DFT results

formula & space group & functional & volume of the unit cell [Å³] & number of formula units Z & volume per atom [Å³] \\
\hline
trigonal InAg₄Au & P3m1 & OFR2 & 106.9 & 1 & 17.82 \\